At the r2SCAN+rVV10 level, amorphous Al$_2$O$_3$-SiO$_2$ (molar ratio 69.5:30.5) (remark: a learned potential made the glass) shows a Cahill-Pohl lower limit to the thermal conductivity at 300 K of 1.4 W/(m·K), a high-T Cahill-Watson-Pohl minimum thermal conductivity of 1.8 W/(m·K), a longitudinal wave velocity of 7.59 km s⁻¹ and a transverse sound velocity of 4.16 km s⁻¹.

According to r2SCAN+rVV10, amorphous Ta$_2$O$_5$-HfO$_2$ (molar ratio 35.1:64.9) (remark: a learned potential made the glass) has a Cahill-Pohl lower limit to the thermal conductivity at 300 K of 0.82 W/(m·K), a high-T Cahill-Watson-Pohl minimum thermal conductivity of 0.89 W/(m·K), a longitudinal wave velocity of 4.21 km s⁻¹ and a transverse sound velocity of 2.30 km s⁻¹.